1. InScS₃ [I4₁/amd], P replacing S: DFT-r2SCAN full width at half-maximum (FWHM) of the defect-related PL band at 300 K 0.38 eV, HR factor of the defect 16.6